[PET-OMat-S+D3(BJ) (machine-learned potential)] AlSCl (P21/m): unit-cell volume (Z = 2) = 144.0 Å³
[r2SCAN meta-GGA] Cd3Lu4Ga (P4/mmm): cell volume V (Z = 1) = 187.5 Å³
[LC-ωPBE] RbCu2VS4 (Ama2): unit cell volume (32 atoms) = 735.5 Å³
[BEEF-vdW] Ag2HgI4 (I-42m): volume of the conventional unit cell (14 atoms) = 586.6 Å³, volume per atom = 41.90 Å³
[r²SCAN+rVV10] Sr3Fe2O5Br2 (I4/mmm): conventional cell volume (24 atoms) = 395.3 Å³
[r2SCAN meta-GGA] La4Al3O10 (I4/mmm): cell volume (34 atoms) = 396.1 Å³
[DFT (PBE)] zinc metastannate (R3c): cell volume V (hexagonal axes) = 352.6 Å³, number of atoms in the cell = 30
[r²SCAN+rVV10] HfFe3Ag2As4 (P4/nmm): cell volume V (Z = 2) = 321.8 Å³
[r²SCAN+D3(BJ)] Ag2ThBr6 (P-31m): volume of the conventional unit cell = 275.4 Å³, number of formula units Z = 1
[OFR2] Rh3Co (Pm-3m): cell volume (Z = 1) = 51.88 Å³
[r2SCAN meta-GGA] Tl2Sc6Sb3Te6 (R-3): cell volume V (hexagonal axes) = 1569 Å³, number of formula units Z = 3, volume per atom = 30.77 Å³
[r²SCAN+rVV10] C13H18ClNO2 (P-1): unit-cell volume (Z = 2) = 604.1 Å³
[MACE-MPA-0 (machine-learned potential)] bismuth tantalate (Cmmm): unit cell volume = 174.7 Å³, number of atoms in the cell = 12, volume per atom = 14.56 Å³
[PET-MAD-S 1.6+D3(BJ) (machine-learned potential)] MgBiSbF8 (Cm): unit cell volume = 306.2 Å³, number of atoms in the cell = 22, volume per atom = 13.92 Å³
[r²SCAN+rVV10] La4GaTe3 (Pm-3m): unit cell volume (8 atoms) = 265.0 Å³, volume per atom = 33.12 Å³
[DFT (PBEsol)] B6NP2As3 (P3m1): volume of the conventional unit cell = 140.3 Å³, number of formula units Z = 1, volume per atom = 11.69 Å³
[r²SCAN-L] PdAg (Pmmn): volume of the conventional unit cell = 65.62 Å³, number of formula units Z = 2
[MACE-MPA-0 (machine-learned potential)] SrCaMgPAs (Cmc21): unit-cell volume (Z = 4) = 516.5 Å³
[HSE06 hybrid DFT] Cs2KAc3Te6 (C2/m): volume of the conventional unit cell = 1083 Å³, number of formula units Z = 2, volume per atom = 45.12 Å³
[vdW-DF-cx] Li2ZnO2 (P21/c): unit cell volume = 206.9 Å³, number of formula units Z = 4, volume per atom = 10.34 Å³
[rMS-RPBEl] zinc-blende gallium nitride (F-43m): unit cell volume (Z = 4) = 92.06 Å³
[HISS] BeZnTe2 (I-42d): cell volume V = 402.7 Å³, number of atoms in the cell = 16
[DFT (PBE)] AgCu2Ni (F-43m): cell volume V = 211.0 Å³, number of atoms in the cell = 16
[r2SCAN meta-GGA] SrErPt4 (F-43m): unit cell volume (24 atoms) = 457.2 Å³